DFT results

formula  space group  functional  result
SrTiGeO5  P21/c  r2SCAN meta-GGA  u_rms(Sr) along a at 298 K 0.099 Å; rms displacement of Sr along the b axis at 298 K 0.070 Å; r.m.s. amplitude of thermal vibration of Sr along the c-axis at T = 298 K 0.121 Å; u_rms(Ti) along a at 298 K 0.073 Å; rms displacement of Ti along the b axis at 298 K 0.068 Å; r.m.s. amplitude of thermal vibration of Ti along the c-axis at T = 298 K 0.068 Å
Ti5CuSb3  P63/mcm  r2SCAN meta-GGA  r.m.s. amplitude of thermal vibration of Ti along the c-axis at T = 298 K 0.074 Å; rms vibrational amplitude of titanium in a direction perpendicular to c at 298 K 0.074 Å; r.m.s. amplitude of thermal vibration of Cu along the c-axis at T = 298 K 0.100 Å; rms vibrational amplitude of copper in a direction perpendicular to c at 298 K 0.087 Å; r.m.s. amplitude of thermal vibration of Sb along the c-axis at T = 298 K 0.071 Å; rms vibrational amplitude of antimony in a direction perpendicular to c at 298 K 0.068 Å
KBO2  R-3c, No. 167  r2SCAN meta-GGA  r.m.s. amplitude of thermal vibration of K along the c-axis at T = 298 K 0.139 Å; rms vibrational amplitude of potassium in a direction perpendicular to c at 298 K 0.125 Å; r.m.s. amplitude of thermal vibration of B along the c-axis at T = 298 K 0.138 Å; rms vibrational amplitude of boron in a direction perpendicular to c at 298 K 0.099 Å; r.m.s. amplitude of thermal vibration of O along the c-axis at T = 298 K 0.174 Å; rms vibrational amplitude of oxygen in a direction perpendicular to c at 298 K 0.105 Å
barium hafnium titanium oxide Ba2HfTiO6  P4mm, No. 99  r2SCAN meta-GGA  r.m.s. amplitude of thermal vibration of Ba along the c-axis at T = 298 K 0.077 Å; rms vibrational amplitude of barium in a direction perpendicular to c at 298 K 0.074 Å; r.m.s. amplitude of thermal vibration of Hf along the c-axis at T = 298 K 0.051 Å; rms vibrational amplitude of hafnium in a direction perpendicular to c at 298 K 0.054 Å; r.m.s. amplitude of thermal vibration of Ti along the c-axis at T = 298 K 0.067 Å; rms vibrational amplitude of titanium in a direction perpendicular to c at 298 K 0.059 Å
Ba2BO3Br  P-3m1, No. 164  r2SCAN meta-GGA  r.m.s. amplitude of thermal vibration of Br along the c-axis at T = 298 K 0.120 Å; rms vibrational amplitude of bromine in a direction perpendicular to c at 298 K 0.132 Å
Sm2C3N6  C2/m, No. 12  r2SCAN meta-GGA  u_rms(N) along a at 298 K 0.104 Å; rms displacement of N along the b axis at 298 K 0.113 Å; r.m.s. amplitude of thermal vibration of N along the c-axis at T = 298 K 0.073 Å
Ba3Ge2N2  P2_1/m, No. 11  r2SCAN+rVV10  u_rms(N) along a at 298 K 0.117 Å; rms displacement of N along the b axis at 298 K 0.119 Å; r.m.s. amplitude of thermal vibration of N along the c-axis at T = 298 K 0.095 Å
sodium silver fluoride NaAgF4  I4/mcm, No. 140  r2SCAN meta-GGA  r.m.s. amplitude of thermal vibration of Na along the c-axis at T = 298 K 0.123 Å; rms vibrational amplitude of sodium in a direction perpendicular to c at 298 K 0.127 Å; r.m.s. amplitude of thermal vibration of Ag along the c-axis at T = 298 K 0.105 Å; rms vibrational amplitude of silver in a direction perpendicular to c at 298 K 0.095 Å; r.m.s. amplitude of thermal vibration of F along the c-axis at T = 298 K 0.137 Å; rms vibrational amplitude of fluorine in a direction perpendicular to c at 298 K 0.129 Å
manganese vanadium selenide MnV2Se4  C2/m, No. 12  r2SCAN meta-GGA  u_rms(Mn) along a at 298 K 0.097 Å; rms displacement of Mn along the b axis at 298 K 0.105 Å; r.m.s. amplitude of thermal vibration of Mn along the c-axis at T = 298 K 0.106 Å; u_rms(V) along a at 298 K 0.083 Å; rms displacement of V along the b axis at 298 K 0.078 Å; r.m.s. amplitude of thermal vibration of V along the c-axis at T = 298 K 0.076 Å
calcium yttrium bismuth oxide Ca2YBiO6  R3, No. 146  r2SCAN meta-GGA  r.m.s. amplitude of thermal vibration of O along the c-axis at T = 298 K 0.091 Å; rms vibrational amplitude of oxygen in a direction perpendicular to c at 298 K 0.083 Å
LaTa3O9  Pnma  r2SCAN meta-GGA  u_rms(La) along a at 298 K 0.069 Å; rms displacement of La along the b axis at 298 K 0.061 Å; r.m.s. amplitude of thermal vibration of La along the c-axis at T = 298 K 0.103 Å; u_rms(Ta) along a at 298 K 0.056 Å; rms displacement of Ta along the b axis at 298 K 0.070 Å; r.m.s. amplitude of thermal vibration of Ta along the c-axis at T = 298 K 0.056 Å
yttrium gallium oxide Y4Ga2O9  P2_1/c, No. 14  r2SCAN meta-GGA  u_rms(Y) along a at 298 K 0.066 Å; rms displacement of Y along the b axis at 298 K 0.068 Å; r.m.s. amplitude of thermal vibration of Y along the c-axis at T = 298 K 0.074 Å; u_rms(Ga) along a at 298 K 0.070 Å; rms displacement of Ga along the b axis at 298 K 0.066 Å; r.m.s. amplitude of thermal vibration of Ga along the c-axis at T = 298 K 0.065 Å
praseodymium manganese silicide PrMn2Si2  I4/mmm, No. 139  r2SCAN meta-GGA  r.m.s. amplitude of thermal vibration of Pr along the c-axis at T = 298 K 0.075 Å; rms vibrational amplitude of praseodymium in a direction perpendicular to c at 298 K 0.070 Å; r.m.s. amplitude of thermal vibration of Mn along the c-axis at T = 298 K 0.076 Å; rms vibrational amplitude of manganese in a direction perpendicular to c at 298 K 0.080 Å; r.m.s. amplitude of thermal vibration of Si along the c-axis at T = 298 K 0.079 Å; rms vibrational amplitude of silicon in a direction perpendicular to c at 298 K 0.076 Å
InAgGeSe4  I-4, No. 82  r2SCAN+rVV10  r.m.s. amplitude of thermal vibration of Ag along the c-axis at T = 298 K 0.161 Å; rms vibrational amplitude of silver in a direction perpendicular to c at 298 K 0.178 Å; r.m.s. amplitude of thermal vibration of In along the c-axis at T = 298 K 0.131 Å; rms vibrational amplitude of indium in a direction perpendicular to c at 298 K 0.124 Å; r.m.s. amplitude of thermal vibration of Ge along the c-axis at T = 298 K 0.111 Å; rms vibrational amplitude of germanium in a direction perpendicular to c at 298 K 0.123 Å
Zn2GeSiAs4  I-4, No. 82  r2SCAN meta-GGA  r.m.s. amplitude of thermal vibration of As along the c-axis at T = 298 K 0.086 Å; rms vibrational amplitude of arsenic in a direction perpendicular to c at 298 K 0.085 Å
magnesium nickel oxide Mg3NiO4  Cmmm, No. 65  r2SCAN+U  u_rms(O) along a at 298 K 0.063 Å; rms displacement of O along the b axis at 298 K 0.063 Å; r.m.s. amplitude of thermal vibration of O along the c-axis at T = 298 K 0.063 Å
barium calcium indium phosphide Ba2CaIn2P4  C2/m, No. 12  r2SCAN+rVV10  u_rms(In) along a at 298 K 0.101 Å; rms displacement of In along the b axis at 298 K 0.093 Å; r.m.s. amplitude of thermal vibration of In along the c-axis at T = 298 K 0.112 Å; u_rms(P) along a at 298 K 0.105 Å; rms displacement of P along the b axis at 298 K 0.095 Å; r.m.s. amplitude of thermal vibration of P along the c-axis at T = 298 K 0.100 Å
gadolinium titanium germanide GdTiGe  I4/mmm, No. 139  r2SCAN meta-GGA  r.m.s. amplitude of thermal vibration of Gd along the c-axis at T = 298 K 0.075 Å; rms vibrational amplitude of gadolinium in a direction perpendicular to c at 298 K 0.076 Å; r.m.s. amplitude of thermal vibration of Ti along the c-axis at T = 298 K 0.072 Å; rms vibrational amplitude of titanium in a direction perpendicular to c at 298 K 0.085 Å; r.m.s. amplitude of thermal vibration of Ge along the c-axis at T = 298 K 0.077 Å; rms vibrational amplitude of germanium in a direction perpendicular to c at 298 K 0.076 Å
strontium yttrium scandium telluride SrYScTe4  P2/m, No. 10  r2SCAN+rVV10  u_rms(Sr) along a at 298 K 0.125 Å; rms displacement of Sr along the b axis at 298 K 0.104 Å; r.m.s. amplitude of thermal vibration of Sr along the c-axis at T = 298 K 0.103 Å; u_rms(Y) along a at 298 K 0.102 Å; rms displacement of Y along the b axis at 298 K 0.097 Å; r.m.s. amplitude of thermal vibration of Y along the c-axis at T = 298 K 0.113 Å
Cd2GeP4  Pnma, No. 62  r2SCAN meta-GGA  u_rms(Cd) along a at 298 K 0.122 Å; rms displacement of Cd along the b axis at 298 K 0.125 Å; r.m.s. amplitude of thermal vibration of Cd along the c-axis at T = 298 K 0.104 Å; u_rms(Ge) along a at 298 K 0.097 Å; rms displacement of Ge along the b axis at 298 K 0.083 Å; r.m.s. amplitude of thermal vibration of Ge along the c-axis at T = 298 K 0.089 Å
barium iron iridium oxide Ba3FeIr2O9  P6_3/mmc, No. 194  r2SCAN+U  r.m.s. amplitude of thermal vibration of O along the c-axis at T = 298 K 0.089 Å; rms vibrational amplitude of oxygen in a direction perpendicular to c at 298 K 0.087 Å
SrB4O7  Pmn2_1, No. 31  r2SCAN meta-GGA  u_rms(Sr) along a at 298 K 0.077 Å; rms displacement of Sr along the b axis at 298 K 0.080 Å; r.m.s. amplitude of thermal vibration of Sr along the c-axis at T = 298 K 0.073 Å; u_rms(B) along a at 298 K 0.058 Å; rms displacement of B along the b axis at 298 K 0.058 Å; r.m.s. amplitude of thermal vibration of B along the c-axis at T = 298 K 0.058 Å
silver platinum iridium oxide AgPtIrO6  P-31c, No. 163  r2SCAN meta-GGA  r.m.s. amplitude of thermal vibration of Ag along the c-axis at T = 298 K 0.097 Å; rms vibrational amplitude of silver in a direction perpendicular to c at 298 K 0.082 Å; r.m.s. amplitude of thermal vibration of Pt along the c-axis at T = 298 K 0.088 Å; rms vibrational amplitude of platinum in a direction perpendicular to c at 298 K 0.065 Å; r.m.s. amplitude of thermal vibration of Ir along the c-axis at T = 298 K 0.089 Å; rms vibrational amplitude of iridium in a direction perpendicular to c at 298 K 0.065 Å
barium zirconium fluoride BaZrF6  P2_1/c, No. 14  r2SCAN meta-GGA  u_rms(F) along a at 298 K 0.124 Å; rms displacement of F along the b axis at 298 K 0.132 Å; r.m.s. amplitude of thermal vibration of F along the c-axis at T = 298 K 0.122 Å